DFT results

compound; space group; functional; remark; bulk modulus B [GPa]
Sr4Nb5O15; C2/m; r2SCAN; -; 196
In8Mg3; C2/m; r2SCAN; -; 45
AuGeS; Pmn2_1; r2SCAN; -; 88
NiCaSr; P2_1/m; r2SCAN+rVV10; -; 20
Bi2CaSe4; Pnma; r2SCAN; -; 50
Ga2Ca2Se2S3; P-3m1; r2SCAN; -; 28
Nb4Ca3O12F2; C2/c; r2SCAN; -; 109
PbZr4C3; R-3m; r2SCAN; -; 157
Cr3Zn; Cmmm; SevenNet-0 (machine-learned potential); -; 192
Y2CoIr3; R-3m; r2SCAN; -; 182
Al3RhHf2; R-3m; r2SCAN; -; 152
PtV3Zr2; P6_3/mmc; r2SCAN; -; 157
VTiO3; Pm-3m; PET-OMat-S (machine-learned potential); not the ground state; 198
Sc3SbO; Pm-3m; r2SCAN+rVV10; -; 112
CdCuNb6; Pm-3; r2SCAN; -; 167
La2BaSe4; Cmcm; r2SCAN+rVV10; -; 51
manganese bismuth telluride (Bi2MnTe4); R-3m; r2SCANh, Reuss's bound, as under hydrostatic pressure; -; 19
GaNiCoHf; F-43m; r2SCAN; -; 171
ZrY2O5; Pnma; r2SCAN; -; 187
NbCrCa2O6; P2_1/c; r2SCAN+U; -; 182
KBC7; P-6m2; r2SCAN+rVV10; -; 109
Ga2PdLu; Cmcm; PBEsol; -; 115
Sn5S6; C2/m; r2SCAN+rVV10; -; 45
Ga2Au4CuLa; R-3m; r2SCAN; -; 104
C11H9CuIN3O; P-1; r2SCAN+rVV10; -; 12
SnHgAgLiS3Te; Cc; PET-OMat-S (machine-learned potential); -; 30
RbSc5Te8; C2/m; r2SCAN+rVV10; -; 35
Na2NHSO3; Pccn; r2SCAN; -; 28
ZnSmPO; R-3m; r2SCAN; -; 107
Ti6Ge3As2; Ibam; r2SCAN; -; 140
CdMg3CsP3; Pmm2; PBEsol; -; 32
HgLiTlTe2; I-4m2; AM05; -; 29